DFT results

tetragonal AgAl₃As₂Te₂ [P4̄m2], Te vacancy by r2SCAN+rVV10 with HSE06 band edges (remark: further charges may be stable) -> no. of unpaired electrons for defect charge 0 0.00, no. of unpaired electrons for defect charge -1 1, no. of unpaired electrons for defect charge -2 0.00
Cs3(B12H12)Cl [R-3m] by DFT-r2SCAN -> occupied Cl 3p band center relative to the valence band maximum -0.17 eV